First-principles data

KLiNb2O6 [R32]; PBE; unit cell volume (hexagonal axes, 30 atoms) 369.4 Å³; volume per atom 12.31 Å³
Cu6Si2Y [P4/mmm]; r2SCAN; unit cell volume (9 atoms) 124.2 Å³
AlLuO6Sc2 [R3]; PBE; unit cell volume (hexagonal axes) 345.1 Å³; number of atoms in the cell 30
LiNaSe [Pnma]; r2SCAN; unit cell volume (Z = 4) 233.8 Å³
NbPd2Sn [Fm-3m]; WC; unit cell volume (Z = 4) 268.9 Å³
Ba2CaNbO6 [C2/m]; PET-MAD-S 1.6 (machine-learned potential); unit cell volume (Z = 2) 307.5 Å³
BeCd4SSe4 [Imm2]; PBEsol; unit cell volume (20 atoms) 497.1 Å³; volume per atom 24.86 Å³
Ag3Bi5I12 [R3]; r2SCAN; unit cell volume (hexagonal axes) 2509 Å³; number of atoms in the cell 60
CrPSe4 [C2/m]; LDA; unit cell volume 526.8 Å³; number of atoms in the cell 24
GeSi3O8 [Pmmm]; AM05; unit cell volume 99.69 Å³; number of formula units Z 1; volume per atom 8.308 Å³
AlInS6Zn3 [R3]; r2SCAN; unit cell volume (hexagonal axes) 710.8 Å³; number of atoms in the cell 33
Hf8O48PdTi15 [Cm]; r2SCAN; unit cell volume 1650 Å³; number of atoms in the cell 144